DFT results

* Y3AuIn3Ge2 (P-62m): r²SCAN formation energy from the elements -0.71 eV/atom
* Mo3Ge/InGaP2(001): r²SCAN with HSE06 band edges (remark: this method failed its lab check) electron injection barrier 0.70 eV, hole injection barrier 1.04 eV
* P42/mnm IrO2(100) on I-42d CuGaS2(110): r²SCAN+rVV10 (remark: this method failed a lab check: work of separation) ideal work of separation 1.17 J/m^2
* RuSbO4 (I41md): r²SCAN and HSE06 static dielectric constant κ 11.4
* TmCuAl (P-62m): r²SCAN plasma frequency ω_p 4.3 eV, v_F,rms 0.47 ×10⁶ m/s, Fermi-level density of states g(E_F) summed over spin 0.57 per eV per atom, λ_e-ph 0.39, transport EPC parameter 0.42, phonon energy at which the cumulative transport electron-phonon coupling reaches half its total 12 meV
* Gd2Co7-type Th2Co7: r²SCAN ⟨V_Bader⟩(Th) 20.5 Å³, ⟨V_Bader⟩(Co) 13.3 Å³
* InAlP2 (P-4m2): r²SCAN with spin-orbit coupling linear-in-k spin-splitting parameter of the conduction band edge from r²SCAN 0.11 eV Å, Rashba-like share of the spin pattern at the bottom of the conduction band (r2SCAN meta-GGA) 0.00 %, valence-band-edge valley splitting calculated with r²SCAN 0.000 meV
* Rb2Np3ZrO12 (R-3m): r²SCAN+U E above hull 44 meV per atom, density 5.92 g/cc
* MnScIrO6 (P-31c), at 300 K: r²SCAN+U 50% quantile of the κ_L-weighted phonon frequency distribution 83 cm^-1, 90% quantile of the κ_L-weighted phonon frequency distribution 225 cm^-1
* AgCuAl2S4 (I-42m): PET-OMAD-S (machine-learned potential) second-order elastic constant C44 34.97 GPa, Poisson's ratio (Voigt–Reuss–Hill average) 0.354, v_L (polycrystal) 5.488 km s⁻¹, transverse elastic wave velocity in the polycrystal 2.611 km s⁻¹, θ_D from elastic constants 326.1 K
* SrInSn (P63/mmc), (10-14)-oriented surface, In termination above Sn, Sn, In and 4 Sr: r²SCAN perpendicular relaxation of the outermost indium atoms away from the slab's central plane -0.48 Å
* Ru2Ni3Ag3 (Pmm2): r²SCAN (remark: doubtful: it includes the strain energy of another functional's geometry) formation energy from the elements 0.46 eV/atom
* cubic Na2Se(110)/cubic CeO2(110): r²SCAN+rVV10 ideal work of separation 0.654 J/m^2, shortest nearest-neighbor distance across the interface 2.22 Å, interfacial dipole 1.00 eV
* BaAu4In2Bi (R-3m): r²SCAN single-crystal elastic constant C11 101 GPa, single-crystal elastic constant C12 65.9 GPa, single-crystal elastic constant C13 51.2 GPa, single-crystal elastic constant C33 62.4 GPa, single-crystal elastic constant C44 25.7 GPa, single-crystal elastic constant C14 -13.9 GPa
* CoNiPt (Imm2): r²SCAN unscreened Drude plasma energy 6.05 eV, unscreened plasma energy (minimum over polarisation directions) 5.42 eV, LSPR quality factor −ε′/ε″ (λ = 633 nm) 0.47, fraction of incident sunlight absorbed by an opaque specimen 29 %, daylight transmission at 10 nm thickness 16 %, width of the hyperbolic frequency range 0.00 eV
* ZrTi5 (P-62m): r²SCAN reflectivity at 450 nm 59 %, reflectivity at 550 nm 60 %, reflectivity at 633 nm 61 %, reflectivity at 650 nm 61 %
* Ba2PdTiO6 (Fm-3m), p-type carriers: HSE06 with spin–orbit coupling (PF/τ)_max (300 K) 24 ×10¹⁰ W/(m K² s), (PF/τ)_max (600 K) 54 ×10¹⁰ W/(m K² s), (PF/τ)_max (900 K) 65 ×10¹⁰ W/(m K² s)
* SbO(AsO4) (P212121): r²SCAN maximum phonon wavenumber 959 cm^-1, highest long-wavelength LO phonon frequency ω_LO 959 cm^-1, average phonon frequency ⟨ω⟩ 427 cm^-1, equivalent Debye temperature for the first phonon frequency moment 818 K, maximum phonon gap width Δω_max 155 cm^-1, ZPVE 79.3 meV per atom
* SrB4O6F2 (P-1), p-type carriers: r²SCAN with spin–orbit coupling (remark: The holes are so heavy that they may hop rather than move in bands, which the calculation assumes) Seebeck coefficient α for a doping density of 1e+18/cm³ at 600 K 830 uV/K, Seebeck coefficient α for a doping density of 1e+19/cm³ at 600 K 631 uV/K, Seebeck coefficient α for a doping density of 1e+20/cm³ at 600 K 433 uV/K, Seebeck coefficient α for a doping density of 1e+21/cm³ at 600 K 230 uV/K
* C6H8As2 (P21/c), at 4 GPa: rVV10 hole effective mass (harmonic mean over directions) 0.353 mₑ
* YNi2Ge2 (P4/nmm): r²SCAN computed VBM–CBM gap 0.00 eV
* KNaV2O6 (C2/c): r²SCAN magnitude of the Na quadrupole coupling constant 0.893 MHz, max. NQR freq. (Na) 0.467 MHz, vanadium electric field gradient (V_zz) -4.19 ×10²¹ V/m², asymmetry parameter of the electric field gradient at V 0.58, magnitude of the V quadrupole coupling constant 5.27 MHz, max. NQR freq. (V) 1.09 MHz
* glassy Sn-Zn-Ga-In-O (cation ratio Sn:Zn:Ga:In = 45:28:19:8): r²SCAN+rVV10 (remark: a learned potential made the glass) average Born effective charge of Ga 3.02 e, average Born effective charge of In 3.32 e, average Born effective charge of O -2.06 e, average Born effective charge of Sn 4.01 e, average Born effective charge of Zn 2.20 e
* Nb2PS10 (P21212): r²SCAN with spin–orbit coupling E_g (r2SCAN+SOC) 1.67 eV
* Ce3Rh2Ge2 (Pbcm): r²SCAN Ce 5d partial density of states at the Fermi level per eV per Ce atom 0.46, Ce 4f partial density of states at the Fermi level per eV per Ce atom 1.58, Rh 4d partial density of states at the Fermi level per eV per Rh atom 0.27, Ge 4s partial density of states at the Fermi level per eV per Ge atom 0.011, Ge 4p partial density of states at the Fermi level per eV per Ge atom 0.25
* β-ytterbium borate: r²SCAN (remark: 4f levels left out) median energy of optical excitations 11.89 eV
* Pmc21 AlInN2(100) [wurtzite (11-20)] on P63/mmc MgMoN2(10-10): r²SCAN+rVV10 ideal work of separation 1.62 J/m^2, shortest nearest-neighbor distance across the interface 1.89 Å, interfacial dipole 0.37 eV
* Au3Ge2Sb2 (P-1): r²SCAN minimum gold–germanium bond distance d_min 2.66 Å, minimum gold–antimony bond distance d_min 2.75 Å
* BaMoN2 (P4/nmm): HSE06 cell volume per atom 16.4 A^3/atom
* TlAlSn2F8 (P-1): r²SCAN cell volume per atom 16.1 A^3/atom
* ordered FeTe0.5Se0.5 (P4mm): HSE06 computed VBM–CBM gap 0.98 eV
* CaCu2S2 (I41/amd): HSE06 computed VBM–CBM gap 2.75 eV